formula & space group & method & result \\
\hline
Li8GdCu & P4mm & r²SCAN & unit cell volume (20 atoms) 415.6 Å³; volume per atom 20.78 Å³ \\
Mg$_{4}$RhPd$_{2}$Au & R-3m, rhombohedral & HISS+SOC & cell volume (hexagonal axes) 379.1 Å³; number of atoms in the cell 24; volume per atom 15.80 Å³ \\
SSeTe2Zn4 & I-4, No. 82 & HSE & unit cell volume (16 atoms) 399.7 Å³ \\
HfPd & P4/nmm, tetragonal & PET-OMAD-S (machine-learned potential) & cell volume V (4 atoms) 71.04 Å³ \\
LuYAu & Pnma, orthorhombic & r²SCAN & volume of the conventional unit cell 303.5 Å³; number of formula units Z 4 \\
WReAl & P4mm, tetragonal & r²SCAN & unit cell volume 89.34 Å³; number of atoms in the cell 6; volume per atom 14.89 Å³ \\
ordered GaP$_{0.8}$As$_{0.2}$ & R3m, rhombohedral & PET-OMat-S (machine-learned potential) & conventional cell volume (hexagonal axes) 642.8 Å³; number of atoms in the cell 30 \\
TiNb$_{3}$C$_{2}$P$_{2}$ & P3m1, trigonal & HSE12s+SOC & unit cell volume (8 atoms) 104.4 Å³ \\
HfTaN2 & P63/mmc & r²SCAN & cell volume (Z = 2) 88.40 Å³; volume per atom 11.05 Å³ \\
Hf$_{2}$GeSi$_{3}$N$_{8}$ & Pm, monoclinic & GGA-PBEsol & volume of the conventional unit cell (14 atoms) 176.5 Å³ \\
Be$_{2}$GeSiAs$_{4}$ & I-4, tetragonal & GGA-PBEsol & volume of the unit cell 308.7 Å³; number of formula units Z 2; volume per atom 19.29 Å³ \\
Pb$_{2}$Sb$_{2}$O$_{4}$BrCl & Amm2, orthorhombic & MACE-MPA-0 (machine-learned potential) & cell volume V (20 atoms) 409.5 Å³ \\
In$_{2}$Ga$_{2}$SeS$_{2}$Te & Cm, monoclinic & HSE06+D3(BJ) & cell volume V 410.5 Å³; number of atoms in the cell 16 \\
LiNi2 & Imma & GGA-PBEsol & volume of the conventional unit cell 125.4 Å³; number of atoms in the cell 12 \\
Pu2RuPb & P4/mmm & r²SCAN & unit cell volume 96.20 Å³; number of atoms in the cell 4; volume per atom 24.05 Å³ \\
Mg$_{4}$Zn$_{3}$In & P4/mmm, tetragonal & GGA-PBEsol & unit cell volume 149.0 Å³; number of atoms in the cell 8 \\
Cd$_{2}$SnGeO$_{6}$ & R3, rhombohedral & SevenNet-l3i5+D3(BJ) (machine-learned potential) & volume of the unit cell (hexagonal axes) 348.9 Å³; number of atoms in the cell 30 \\
YSc$_{3}$Al$_{4}$Pb$_{4}$ & Cm, monoclinic & SevenNet-0 (machine-learned potential) & cell volume V 563.1 Å³; number of formula units Z 2; volume per atom 23.46 Å³ \\
HfZrS$_{2}$Se$_{2}$ & Cm, monoclinic & r²SCAN+rVV10 & volume of the conventional unit cell 288.0 Å³; number of atoms in the cell 12 \\
Cs$_{3}$AuC$_{4}$ & Pmmm, orthorhombic & HSE & unit cell volume (8 atoms) 259.1 Å³ \\
copper(I) selenide & P4$_{3}$2$_{1}$2, tetragonal & PET-OMat-S (machine-learned potential) & unit cell volume 199.4 Å³; number of atoms in the cell 12 \\
In3Ga2AlN6 & P3m1 & GGA-PBE & unit-cell volume (Z = 1) 166.6 Å³ \\
Li$_{2}$MgPb & P6$_{3}$/mmc, hexagonal & GGA-PBEsol & conventional cell volume 176.6 Å³; number of atoms in the cell 8 \\
Cu$_{2}$HgO$_{4}$ & I4$_{1}$/a, tetragonal & r²SCAN+U & conventional cell volume 310.2 Å³; number of atoms in the cell 28; volume per atom 11.08 Å³ \\
BaPbHf$_{2}$O$_{6}$ & P4/mmm, tetragonal & GGA-PBE & volume of the unit cell (Z = 1) 146.9 Å³ \\
NbIr & Pmma, orthorhombic & r²SCAN & cell volume 190.3 Å³; number of atoms in the cell 12 \\
MoAu4 & C2/m & PET-OMat-S (machine-learned potential) & conventional cell volume 174.5 Å³; number of atoms in the cell 10 \\
magnesium scandium selenide & R-3m, rhombohedral & r²SCAN+D3(BJ) & unit cell volume (hexagonal axes, 21 atoms) 571.9 Å³; volume per atom 27.23 Å³ \\
LaHO$_{2}$ & P2$_{1}$/m, monoclinic & r²SCAN & unit cell volume 107.6 Å³; number of atoms in the cell 8 \\
CsCdH$_{3}$ & Pm-3m, cubic & PBE+D3 & unit-cell volume (Z = 1) 79.57 Å³ \\
Cs$_{3}$YTh$_{2}$S$_{6}$ & C2/m, monoclinic & r²SCAN+rVV10 & cell volume V 709.0 Å³; number of formula units Z 2 \\
Pt$_{3}$S$_{2}$Se$_{4}$ & P-3m1, trigonal & PBE+D3(BJ) & volume of the unit cell (Z = 1) 170.4 Å³ \\